Calculated properties

compound & space group & theory & vibrational frequency with the highest IR intensity [cm-1] & integrated intensity of the strongest infrared absorption band [km/mol] & total integrated IR intensity [km/mol] & frequency of the highest polar LO mode [cm-1] \\
\hline
monoclinic LiO$_2$Y & - & r²SCAN & 294 & 715 & 2938 & 713 \\
H$_2$O$_3$V & C2/c & r2SCAN+U+rVV10 and HSE06 & 3092 & 4204 & 9883 & 3300 \\